Computed values

Compound  Space group  Functional  Result
Zr<sub>2</sub>Co  I4/mcm, #140  r²SCAN+rVV10  conventional cell volume (Z = 4) 218.4 Å³
K<sub>2</sub>Na<sub>2</sub>SiO<sub>4</sub>  C2/m, #12  r²SCAN  conventional cell volume 243.7 Å³; number of atoms in the cell 18; volume per atom 13.54 Å³
LaAlSi  I4<sub>1</sub>md, #109  PET-OMat-S (machine-learned potential)  conventional cell volume 275.2 Å³; number of atoms in the cell 12
L12 Pt<sub>3</sub>Al  -  vdW-DF2  conventional cell volume 66.43 Å³; number of formula units Z 1; volume per atom 16.61 Å³
Ti3CrN4  Pm-3m  MACE-MPA-0 (machine-learned potential)  conventional cell volume (8 atoms) 73.65 Å³; volume per atom 9.206 Å³
NiHf  P31m, #157  r²SCAN  conventional cell volume 282.9 Å³; number of atoms in the cell 18
Ga<sub>4</sub>SbSe<sub>3</sub>  I4/mmm, #139  r²SCAN  conventional cell volume 340.5 Å³; number of formula units Z 2
ThPt  Cmcm  r²SCAN  conventional cell volume (Z = 4) 197.4 Å³